HSE06 hybrid DFT predicts that C$_6$H$_{14}$O$_5$ (P2$_1$) has a calculated band-gap energy of 7.2 eV.
HSE06 hybrid DFT predicts that BaSrZn2Si2 (P4mm) has a calculated band-gap energy of 0.0 eV.
r2SCANh gives Sn$_2$NaAs$_3$ (Cmc2$_1$) a calculated band-gap energy of 1.1 eV.
HSE12s gives InZn$_2$Gd$_2$ (P4/mbm) (keeping the Gd$_2$Cu$_2$In lattice) a calculated band-gap energy of 0.0 eV.
HSE06 hybrid DFT gives CsTeO2F (Cm) a calculated band-gap energy of 3.2 eV.
HSE06 hybrid DFT predicts that IrRh$_3$Sr$_2$ (R$\bar{3}$m) has a calculated band-gap energy of 0.0 eV.
DFT-LDA gives CuBiO$_2$ (P6$_3$/mmc) a calculated band-gap energy of 0.3 eV.
HSE06 hybrid DFT gives YAG (Al$_5$Y$_3$O$_{12}$) a calculated band-gap energy of 6.3 eV. In the lab, it shows an optical gap of 6.2 eV (garnet, approximate, ultraviolet absorption).
r2SCAN+U predicts that CuTlLiF$_6$ (C2/c) has a calculated band-gap energy of 2.2 eV.
HSE06 hybrid DFT gives PtAu2AgIn2 (R3m) (at 3 GPa) a calculated band-gap energy of 0.0 eV.
r2SCANh gives Bi$_4$CsTe$_6$ (C2/m) (r2SCAN+rVV10 optimized structure) a calculated band-gap energy of 0.9 eV. When Bi4CsTe6 (C2/m) is measured, the band gap is 0.1 eV (approximate value).
HSE06 hybrid DFT predicts that K2LiLuSb2 (Ibam) has a calculated band-gap energy of 1.7 eV.
r2SCAN meta-GGA predicts that Ni32B24C (C2) (no spin) has a calculated band-gap energy of 0.0 eV.
HSE06+D3(BJ) gives C$_7$H$_8$N$_4$Te (P2$_1$) a calculated band-gap energy of 2.3 eV.
HSE06 hybrid DFT gives Be$_3$Os$_2$Fe (P6$_3$/mmc) a calculated band-gap energy of 0.0 eV.
HSE06 hybrid DFT predicts that NbFeSr$_4$O$_8$ (Cmmm) has a calculated band-gap energy of 3.1 eV.
HSE06 hybrid DFT gives NiTeSe3 (C2/m) a calculated band-gap energy of 0.0 eV.
HSE06 hybrid DFT predicts that CuLu$_2$O$_4$ (Cmce) (keeping the La$_2$CuO$_4$ lattice) has a calculated band-gap energy of 0.0 eV.
GW (G0W0 from PBE) gives Ta$_2$AlLaO$_8$ (Cmmm) a calculated band-gap energy of 4.3 eV.
MN12-SX predicts that CaSc2O4 (Pnma) (+3.6% shear strain between [100] and [010]) has a calculated band-gap energy of 5.5 eV.
HSE06 hybrid DFT predicts that Mg$_2$Ca$_6$N (Fm$\bar{3}$m) has a calculated band-gap energy of 0.0 eV.
r2SCAN meta-GGA gives SnGa$_3$Ag$_4$Sr$_2$ (P$\bar{4}$m2) a calculated band-gap energy of 0.0 eV.
r2SCAN meta-GGA gives PuBa$_2$SbO$_6$ (I4/m) a calculated band-gap energy of 1.1 eV.
r2SCAN meta-GGA gives SnEu$_2$ (P6$_3$/mmc) a calculated band-gap energy of 0.0 eV.
HSE06 hybrid DFT predicts that SnCu$_2$Sb (P$\bar{6}$m2) has a calculated band-gap energy of 0.0 eV.
HSE06 hybrid DFT gives LaOF (P4/nmm) a calculated band-gap energy of 6.1 eV.
r2SCAN meta-GGA gives NbSrCsO$_4$ (P2$_1$/m) a calculated band-gap energy of 4.8 eV.
HSE06 hybrid DFT gives Co3Ga2B2 (Cmmm) a calculated band-gap energy of 0.0 eV.
HSE06 hybrid DFT gives Fr3Sb2Br9 (P-3m1) a calculated band-gap energy of 2.4 eV.
HSE06 hybrid DFT predicts that UIn$_2$CaTe$_4$ (P2/m) has a calculated band-gap energy of 0.0 eV.
PBE0-1/3 predicts that Mg$_2$NaRbAs$_2$ (P4mm) has a calculated band-gap energy of 2.5 eV.
G0W0 with spin-orbit coupling gives Tl6Ti2O6S (C2/m) a calculated band-gap energy of 2.4 eV.